[PBEsol] Co4 Cu1 Ni1 in R3, neutral Cu-site vacancy (V_{Cu}), 24 atoms per supercell: density of states within about 0.4 eV of the Fermi level = 1.081 states/eV per atom, spin polarisation near the Fermi level = -64.33 %, net spin moment of the cell = 29.03 μB, largest spin moment on one atom = 1.736 μB
[r²SCAN] As2 Ce1 Rh2 in P4/nmm: states at the Fermi level per eV per atom of its element (Ce 5d) = 0.37, states at the Fermi level per eV per atom of its element (Ce 4f) = 0.98, states at the Fermi level per eV per atom of its element (Rh 4d) = 0.49, states at the Fermi level per eV per atom of its element (As 4s) = 0.031, states at the Fermi level per eV per atom of its element (As 4p) = 0.26
[PET-OMat-S+D3(BJ) (machine-learned potential)] HfSiO4 in I41/amd, +3% biaxial strain in the (001) plane: energy relative to the unstrained cell = 22.19 meV/atom, mean in-plane stress, positive in tension = 10.22 GPa
[PBEsol] Ta4 W1 in R-3m, at the lattice parameters of V4W: lowest optical phonon at the zone centre (negative if imaginary) = 171.9 cm⁻¹
[r²SCAN] Mn1 V8 in I4/mmm: interband ε2 (0.5 eV) = 67, interband ε2 (0.75 eV) = 33, interband ε2 (1 eV) = 21, interband ε2 (1.25 eV) = 22, interband ε2 (1.5 eV) = 26, interband ε2 (2 eV) = 26
[r²SCAN] Cr3 In1 Mg2 S8 in R-3m: Neel temperature = 100 K, mean field temperature = 169 K, Curie Weiss temperature = 117 K, magnon bandwidth = 47 meV, fastest magnon speed = 4.1 km/s, slowest magnon speed = 3.4 km/s
[r²SCAN] Bi2 Nb1 Ta1 in Pmm2, under biaxial strain of +1% in the (010) plane: lowest optical phonon at the zone centre (negative if imaginary) = 38.15 cm⁻¹
[r2SCAN+rVV10] Br4 K1 O1 Ta1 in C2: mean Bader charge (K) = 0.84 e, mean Bader charge (Ta) = 2.60 e, mean Bader charge (O) = -1.17 e, mean Bader charge (Br) = -0.57 e
[DD-r2SCANH with spin-orbit coupling] LaBi2O4I in P4/mmm: theoretical band gap = 2.1 eV
[r²SCAN] BaZnCm2S5 in I4/mcm: distance to the next valence band of its spin = 0.10 eV
[HSE06] hexagonal La2O3 in P-3m1, Ge on La's site next to N on O's site (remark: the host may rearrange around N_O(+1)): binding energy (positive if they attract) (Ge_La(+1) + N_O(+1) → Ge_La–N_O(+2)) = 1.10 eV
[r²SCAN] Al1 Co2 Fe2 Ga1 Mn2 in P-4m2: bulk modulus = 130 GPa
[r²SCAN] Al2 Ge1 N4 Zn1 in Pmn21: volume = 11 Å³ per atom
[PET-MAD-S 1.6 (machine-learned potential)] Br1 Ge1 Sr1 in R-3m: lowest optical phonon at the zone centre (negative if imaginary) = 48.12 cm⁻¹
[r2SCAN+rVV10 shifted to the HSE06 gap] C11H11N3S2 in P-1: refractive index at 589 nm (at 24° from b) = 1.78, refractive index at 589 nm (at 40° from c) = 1.97, refractive index at 589 nm (at 31° from a) = 2.00
[r2SCAN+SOC] F4 Sn1 Sr1 in P4/nmm, hole-type charge carriers: Seebeck coefficient at 300 K (doping 1e+18 per cm³) = 745 μV/K, Seebeck coefficient at 300 K (doping 1e+19 per cm³) = 546 μV/K, Seebeck coefficient at 300 K (doping 1e+20 per cm³) = 348 μV/K, Seebeck coefficient at 300 K (doping 1e+21 per cm³) = 153 μV/K
[HSE06] Cs3 Mo1 Na1 O8 W1 in P3m1, under biaxial strain of +1% in the (0001) plane: theoretical smallest direct gap = 6.250 eV
[r²SCAN] La4MgIn2 in R-3m: nearest neighbours (La–In) = 3.26 Å, nearest neighbours (La–Mg) = 3.48 Å
[PBEsol+DMFT] Al1 Mn1 Pt2 in Cmmm, under biaxial strain of +2% in the (010) plane (remark: not the ground state): largest lasting moment of a d shell in the paramagnet = 3.776 μB, largest instantaneous moment of a d shell = 3.892 μB
[r2SCAN with HSE06 band edges] Na3Sn2ClF6 in R-3c, Sb on Sn's site, in the growth that favours it most: formation energy with Fermi level in mid gap = 0.85 eV
[SevenNet-l3i5 (machine-learned potential)] Cu3 Pd3 Pt1 in R-3: volume = 14 Å³ per atom
[r2SCAN+rVV10] I4/m Ti4O5(101) on P-31m BaSb2O6(10-11) (remark: this method failed a lab check: work of separation): work of separation = 4.13 J/m²
[r²SCAN] K3ErV2O8 in P-3m1: electrons per atom (filled shells, K 3p) = 6.0, band centre from the valence band top (filled shells, K 3p) = -11.38 eV, electrons per atom (filled shells, Er 5d) = 1.2, band centre from the valence band top (filled shells, Er 5d) = -2.56 eV, electrons per atom (filled shells, V 3d) = 3.0, band centre from the valence band top (filled shells, V 3d) = -2.77 eV
[HSE06] Ba4 Se1 Te3 in Pmmm, under biaxial strain of -1.6% in the (001) plane: theoretical smallest direct gap = 2.280 eV